We ran r2SCAN on TiAlSi (space group Fdd2) and found that its volume of the unit cell (24 atoms) is 364.3 Å³.